r2SCAN+D4 run on Sc6NbTe7I7 in R32 finished: unit-cell volume (hexagonal axes) = 4429 Å³, number of formula units Z = 6, volume per atom = 35.15 Å³
PBE run on HfTiSi4 in F222 finished: unit-cell volume (24 atoms) = 365.9 Å³